Within Boltzmann equation in r²SCAN+U, V2FeMgO7 (space group Cc) (temperature: 300) (remark: without scattering by spins) is found to have a mean phonon thermal conductivity κph at 300 K calculated using r2SCAN with a Hubbard U correction of 2.27 W/m·K, a lowest directional κL at 300 K (r2SCAN+U, phonon BTE) of 1.82 W/m·K and a ratio of maximum to minimum directional lattice thermal conductivity at 300 K from the Boltzmann transport equation with r2SCAN+U of 1.51.